Simulation summary

[r²SCAN] Be4Li3Si4 (I4/mmm, No. 139): magnetic moment per formula unit = 0.00 μB